Calculations on LaAu$_2$Sb$_2$ (P4/nmm) with r2SCAN+rVV10 yield a formation energy of -0.59 eV/atom.

With MACE-MPA-0+D3(BJ) (machine-learned potential), we obtain for CaRhO$_6$Br (P312) a formation energy of -1.03 eV/atom.

Calculations on ZrV$_2$B$_6$ (P6/mmm) with MS2 (remark: doubtful: it includes the strain energy of another functional's geometry) yield a formation energy of -0.73 eV/atom.

With r2SCAN, we obtain for Ca$_2$MnPd$_3$Sb$_4$ (P$\bar{4}$m2) a formation energy of -0.71 eV/atom.